First-principles data

Cmce CoGe2(110) on P42/mbc PdSe(001)
functional: r2SCAN+rVV10
minimum atom–atom distance between film and substrate: 2.29 Å
interface dipole: -0.66 eV

tetragonal TaAs (001)/cubic TiN (100)
functional: r2SCAN+rVV10
minimum atom–atom distance between film and substrate: 2.27 Å

cubic Ni3Si (100)/trigonal Te (10-10)
functional: r2SCAN+rVV10
minimum atom–atom distance between film and substrate: 2.41 Å
interface dipole: 0.59 eV

cubic Ir2P (110)/orthorhombic Ag2GeO3 (001)
functional: r2SCAN+rVV10
minimum atom–atom distance between film and substrate: 2.04 Å
interface dipole: -0.95 eV

cubic Ag (111)/cubic Gd2Sn2O7 (110)
functional: r2SCAN+rVV10
minimum atom–atom distance between film and substrate: 2.28 Å
interface dipole: 0.292 eV

rhombohedral Bi2Te2Se (0001)/cubic Si (111), coincidence cell 3
functional: r2SCAN+rVV10
minimum atom–atom distance between film and substrate: 2.62 Å

tetragonal NbAs (001)/cubic ZnAl2O4 (100)
functional: r2SCAN+rVV10
minimum atom–atom distance between film and substrate: 1.85 Å

P6/mmm YSi2(11-20) on Pbam Pb3O4(110)
functional: r2SCAN+rVV10
minimum atom–atom distance between film and substrate: 1.66 Å
interface dipole: -0.56 eV

hexagonal SrAg5 (10-10)/cubic CsPbBr3 (100)
functional: r2SCAN+rVV10
minimum atom–atom distance between film and substrate: 2.76 Å
interface dipole: -0.901 eV

I41/a BaAu2O4(112) on F-43m CdTe(110)
functional: r2SCAN+rVV10
minimum atom–atom distance between film and substrate: 2.16 Å
interface dipole: -0.248 eV

cubic Ag (100)/cubic KH (100), coincidence cell 2
functional: r2SCAN+rVV10
minimum atom–atom distance between film and substrate: 1.94 Å
interface dipole: 3.35 eV

cubic ThRh3 (100)/cubic TlCl (110)
functional: r2SCAN+rVV10
minimum atom–atom distance between film and substrate: 2.41 Å
interface dipole: 0.573 eV

tetragonal ZnSnP2 (110)/tetragonal HgCdTe2 (100) [zincblende (110)]
functional: r2SCAN+rVV10
minimum atom–atom distance between film and substrate: 2.43 Å

P-6m2 TaN(10-10) on R-3m B6P(10-11)
functional: r2SCAN+rVV10
minimum atom–atom distance between film and substrate: 1.54 Å
interface dipole: 0.78 eV

orthorhombic NiGe (001)/SiO2 (110) (I-42d)
functional: r2SCAN+rVV10
minimum atom–atom distance between film and substrate: 1.81 Å

cubic Al (100)/trigonal Pd3P2S8 (0001)
functional: r2SCAN+rVV10
minimum atom–atom distance between film and substrate: 2.44 Å
interface dipole: -0.584 eV

rhombohedral PtCoO2 (0001)/orthorhombic GeAsSe (001)
functional: r2SCAN+rVV10
minimum atom–atom distance between film and substrate: 2.33 Å
interface dipole: 0.36 eV

cubic Ta (110)/tetragonal PbTiO3 (100)
functional: r2SCAN+rVV10
minimum atom–atom distance between film and substrate: 2.03 Å
interface dipole: 1.54 eV

rhombohedral PtCoO2 (01-12)/monoclinic BiO2 (11-1)
functional: r2SCAN+rVV10
minimum atom–atom distance between film and substrate: 1.82 Å
interface dipole: -0.0588 eV

cubic PtAl (100)/cubic SrS (100)
functional: r2SCAN+rVV10
minimum atom–atom distance between film and substrate: 2.49 Å
interface dipole: 1.70 eV

cubic Cu3Au (111)/hexagonal MoSe2 (0001)
functional: r2SCAN+rVV10
minimum atom–atom distance between film and substrate: 2.66 Å
interface dipole: 0.69 eV

orthorhombic CuSe2 (010)/cubic Cu2O (110)
functional: r2SCAN+rVV10
minimum atom–atom distance between film and substrate: 2.23 Å

hexagonal GaN (10-10)/SiO2 (001) (P4_12_12)
functional: r2SCAN+rVV10
minimum atom–atom distance between film and substrate: 1.75 Å
interface dipole: -3.53 eV

cubic AuZn (110)/cubic GaSb (110)
functional: r2SCAN+rVV10
minimum atom–atom distance between film and substrate: 2.56 Å
interface dipole: 0.597 eV